Calculated properties

LDA gives Ru2NiAl3 (space group P-3m1, No. 164) a lowest q = 0 optical phonon frequency ν_opt (minus sign if imaginary) of 189.0 1/cm.
r2SCAN+rVV10 gives cotunnite (lead(II) chloride) (space group Pnma, No. 62) a root-mean-square displacement of Pb along one axis at 298 K of 0.147 Å and a root-mean-square displacement of Cl along one axis at 298 K of 0.137 Å.
r2SCAN+rVV10 predicts that C16H12BrMnN2O3S (space group P-1, No. 2) has an electron density-of-states effective mass of 8.1 m0, a NC (300 K) of 5.7e+20 cm⁻³, an energy offset of the second conduction band from the first of 0.06 eV, a hole effective mass of 4.1 m0, a density-of-states mass md* for holes of 5.5 m0 and a valence band effective density of states Nv at 300 K of 3.3e+20 cm⁻³.
r2SCAN predicts that the 119Sn Mössbauer spectrum of SnP4O12 (space group C2/c) has a chemical isomer shift of tin relative to SnO2 or CaSnO3 of -0.43 mm/s, a quadrupole splitting ΔEQ of Sn of 0.63 mm/s, a Vzz(Sn) of -7.65 ×10²¹ V/m² and a (Vxx − Vyy)/Vzz at the Sn site of 0.06.
r2SCAN+rVV10 with HSE06 band edges predicts that a film of perovskite LaRhO3(001) on cubic Cu3TaSe4(110) has a valence band discontinuity ΔEv (positive if higher in LaRhO3) of -0.70 eV and a conduction band discontinuity ΔEc (positive if higher in LaRhO3) of -0.95 eV.
r2SCAN+rVV10 predicts that La2AgInTe5 (space group Cmc21) has a silver 4d occupation number per atom of 9.9, a normalized first moment of the occupied Ag 4d projected density of states about the VBM of -3.91 eV, a lanthanum 5d occupation number per atom of 1.9, a lanthanum 4f occupation number per atom of 0.2, a normalized first moment of the occupied La 4f projected density of states about the VBM of -1.47 eV and an indium 5s occupation number per atom of 1.1.
r2SCAN gives SrTi15C12O6 (space group P-31m, No. 162) a density of 4.56 g/cm3, a cohesive energy of the solid of 6.97 eV atom⁻¹ and a density of states at the Fermi level of 0.099 per eV per atom.
r2SCAN+rVV10 predicts that C16H16N2O4S (space group P21, No. 4) has a VB1–VB2 splitting of 0.00 eV.
r2SCAN gives HfBeB2 (space group Pnma, No. 62) a G of 146 GPa and a Young's modulus E of 349 GPa.
r2SCAN+rVV10 predicts that CuGaF6 (space group C2/m) has a cell volume per atom of 11.2 Å^3/atom.
r2SCAN+rVV10 predicts that C16H16N2O4 (space group P-1, No. 2) has a hole effective mass at 11° from the b axis of 1.9 m0, a valence-band hole effective mass at an angle of 12° to a of 5.3 m0 and a hole effective mass mh* normal to the (001) plane of 25 m0.
PET-MAD-S 1.6 (machine-learned potential) predicts that TiRh7 (space group Fm-3m, No. 225) ((001) in-plane biaxial strain of +3%) has a lowest q = 0 optical phonon frequency ν_opt (minus sign if imaginary) of 79.28 1/cm.
r2SCAN+U gives MgVP2O7 (space group P-1) an E above hull of 18 meV per atom and a density of 3.44 g/cm3.
r2SCAN gives Hf3NiPdAuAl3 (space group P-6, No. 174) a reflectivity at 450 nm of 51 %, a reflectivity at 550 nm of 51 %, a reflectivity at 633 nm of 54 % and a reflectivity at 650 nm of 55 %.
r2SCAN+U gives Mn5Fe4O12 (space group P-1) a cell volume per atom of 11.2 Å^3/atom.
HSE06+D3 gives HgCdTe2 (space group Pnma) a theoretical smallest direct band-gap energy Eg,dir of 1.22 eV, a theoretical band-gap energy (incl. SOC) of 1.04 eV, a density of 7.38 g/cm3 and a formation energy with respect to competing phases of 32 meV per atom.